Within r2SCAN, CuMg2Nb2O8 [C2/c] (remark: elastically unstable) is found to have an elastic constant (C11) of 221 GPa, an elastic constant (C12) of 90.2 GPa, an elastic constant (C13) of 98.4 GPa, an elastic constant (C22) of 220 GPa, an elastic constant (C23) of 102 GPa and an elastic constant (C33) of 295 GPa.